formula & symmetry & method & electronic heat capacity coefficient γ$_{el}$ [mJ/(mol K²)] \\
\hline
TiTc$_3$ & Fm$\bar{3}$m, cubic & PBEsol with the coupling to phonons & 13.17 \\
B2 PdIn & - & PBEsol with the coupling to phonons & 2.45 \\
MgHg$_2$ & I4/mmm, tetragonal & PBEsol with the coupling to phonons & 2.75 \\
OsB & P$\bar{6}$m2, hexagonal & PBEsol with the coupling to phonons & 1.72 \\
BaGeSi & P3m1, trigonal & PBEsol with the coupling to phonons & 2.20 \\
Mg$_2$Cu$_3$Zn & R$\bar{3}$m, rhombohedral & PBEsol with the coupling to phonons & 6.41 \\
LiCoBeAl & P4mm, tetragonal & PBEsol with the coupling to phonons & 3.32 \\
Lu$_2$NiPd & Fm$\bar{3}$m, cubic & PBEsol with the coupling to phonons & 7.14 \\
LiSn$_2$Sb$_2$ & R$\bar{3}$m, rhombohedral & PBEsol with the coupling to phonons & 7.90 \\
LuPtSn & P-62m & PBEsol with the coupling to phonons & 2.95 \\
RhCuH$_2$ & R$\bar{3}$m, rhombohedral & PBEsol with the coupling to phonons & 4.51 \\
ScMg$_6$ & R$\bar{3}$m, rhombohedral & PBEsol with the coupling to phonons & 13.88 \\
Ti$_2$Ag & I4/mmm, tetragonal & PBEsol with the coupling to phonons & 6.47 \\
Sc$_2$InC & R$\bar{3}$m, rhombohedral & PBEsol with the coupling to phonons & 5.84 \\
L10 TiGa & P4/mmm, tetragonal & PBEsol with the coupling to phonons & 4.29 \\
Sr$_2$PaN$_2$ & P$\bar{3}$m1, trigonal & PBEsol with the coupling to phonons & 12.89 \\
ScZrMoAl$_3$ & R$\bar{3}$m, rhombohedral & PBEsol with the coupling to phonons & 13.20 \\
ZrCuGeAs & P4/nmm, tetragonal & PBEsol with the coupling to phonons & 1.42 \\
Y$_4$SiSb$_2$Br & I4/mmm, tetragonal & PBEsol with the coupling to phonons & 6.64 \\
Ba$_2$AlGeSi$_2$ & P$\bar{6}$m2, hexagonal & PBEsol with the coupling to phonons & 11.92 \\
CsCl-type LuCu & - & PBEsol with the coupling to phonons & 2.85 \\
La$_3$Sn & Pm$\bar{3}$m, cubic & PBEsol with the coupling to phonons & 30.62 \\
ZrSiS & P4/nmm, tetragonal & PBEsol with the coupling to phonons & 1.14 \\
IrPtP & F$\bar{4}$3m, cubic & PBEsol with the coupling to phonons & 9.82 \\